crystal & space group & system & theory & result \\
\hline
Ba$_{3}$Sb$_{4}$Se$_{9}$ & P2$_{1}$/c & - & r²SCAN+rVV10 & calculated band gap 1.15 eV \\
NbO$_{2}$I & Pnma & conduction electrons & HSE06+SOC & Seebeck coefficient at 300 K (doping 1e+18 per cm³) -496 μV/K; Seebeck coefficient at 300 K (doping 1e+19 per cm³) -302 μV/K; Seebeck coefficient at 300 K (doping 1e+20 per cm³) -130 μV/K; Seebeck coefficient at 300 K (doping 1e+21 per cm³) -78 μV/K \\